Computed values

- orthorhombic ordered MgTe0.8S0.2 (Immm): the RPA on formation and cohesion (on r2SCAN's orbitals) RPA cohesive energy 2.99 eV per atom, ACFDT-RPA formation energy -1.14 eV per atom
- trigonal N3Y2Zr (P-3m1): the RPA on formation and cohesion (on r2SCAN's orbitals) RPA cohesive energy 6.70 eV per atom
- CsCl-type MnZn: the RPA on formation and cohesion (on r2SCAN's orbitals) RPA cohesive energy 1.89 eV per atom
- orthorhombic barium dititanate (Pnma): the RPA on formation and cohesion (on r2SCAN's orbitals) RPA cohesive energy 6.22 eV per atom
- BaSrF4 (I41/amd): the RPA on formation and cohesion (on r2SCAN's orbitals) RPA cohesive energy 5.18 eV per atom, ACFDT-RPA formation energy -4.15 eV per atom
- tetragonal Ir5Sn7 (I4mm): the RPA on formation and cohesion (on r2SCAN's orbitals) RPA cohesive energy 5.30 eV per atom